{"compound": "Cu4PtO5", "space_group": "C2/m", "method": "r2SCAN+U+rVV10", "remark": "the magnetic order is undecided", "total spin moment per formula unit [μB]": 2.0}
{"compound": "FeNiTi2O6", "space_group": "R3", "method": "N12-SX", "remark": "another spin order may be lower", "total spin moment per formula unit [μB]": 6.0}
{"compound": "YBaCuMnO5", "space_group": "P4mm", "method": "DFT (PBEsol)", "remark": "another spin order may be lower", "total spin moment per formula unit [μB]": 3.72}
{"compound": "LiMoO3", "space_group": "R3c", "method": "DFT (r2SCAN)", "total spin moment per formula unit [μB]": 0.00}
{"compound": "MgPtSn", "space_group": "R-3m", "method": "DFT (r2SCAN)", "total spin moment per formula unit [μB]": 0.00}
{"compound": "LiMgNiBi", "space_group": "F-43m", "method": "hybrid DFT (HSE06)", "total spin moment per formula unit [μB]": 0.00}
{"compound": "Zr3WRe5", "space_group": "R-3m", "method": "DFT (r2SCAN)", "total spin moment per formula unit [μB]": 0.00}
{"compound": "Cs2NaInH6", "space_group": "Fm-3m", "method": "r2SCANh", "total spin moment per formula unit [μB]": 0.00}